Computed values

C8H12Cu2O8P2 (space group P2_1/c, monoclinic) by r2SCAN+rVV10 → formation energy relative to the convex hull 118 meV atom⁻¹, cohesion energy 4.76 eV/atom, density ρ 2.41 g cm⁻³
C13H14N6O2 (space group P-1, triclinic) by r2SCAN+rVV10 → H–N nearest-neighbor distance 1.03 angstrom, C–H nearest-neighbor distance 1.08 angstrom, C–O nearest-neighbor distance 1.22 angstrom, first-neighbor distance r(N–N) 1.29 angstrom, C–N nearest-neighbor distance 1.32 angstrom, first-neighbor distance r(C–C) 1.37 angstrom
Zr2RuPdSb2 (space group I-42d, tetragonal) by r2SCAN → B/G ratio 2.20, speed of sound (longitudinal) 5.21 km/s, speed of sound (transverse waves) 2.77 km/s, average sound velocity 3.10 km/s, Debye temperature θ_D 333 K, minimum lattice thermal conductivity 0.78 W m⁻¹ K⁻¹
Mg4Cu4InSn3 (space group P-43m) by r2SCAN → lowest plasma energy E_p over electric-field directions 5.75 eV, ω_p,mid/ω_p,max (principal values) 1, total solar absorptance of a smooth, flat surface 28 %, T_vis (daylight, 10 nm thick film) 70 %, Q_LSP (−ε′/ε″) at 633 nm 2.27, reflectance at 633 nm 75 %
Pd4Ni3Sn2 (space group C2/m, monoclinic) by vdW-DF-cx → density of states within about 0.2 eV of the Fermi energy 0.778 states/eV per atom
NiSbF5 (space group P-1) by r2SCAN+U → rms vibrational amplitude of nickel along a single axis at T = 298 K 0.098 angstrom, rms vibrational amplitude of antimony along a single axis at T = 298 K 0.114 angstrom, rms vibrational amplitude of fluorine along a single axis at T = 298 K 0.135 angstrom
CaRh2B2 (space group Fddd, orthorhombic) by r2SCAN → lightness (L*) 76, a* -4, yellowness (b*) 3, metric chroma C*_ab 5
Cs2CaAt2Cl2 (space group I4/mmm, tetragonal) by r2SCAN+rVV10 shifted to the HSE06 gap → E_onset (direct absorption, α = 1/μm) 4.66 eV, computed blueshift of the absorption onset from the bandgap 0.04 eV, E_onset (direct absorption, α = 10/μm) 5.13 eV, direct-transition absorption coefficient α(589 nm) 0.00 per μm, theoretical maximum power conversion efficiency of a 0.5 μm thick solar cell from direct absorption 0.0 %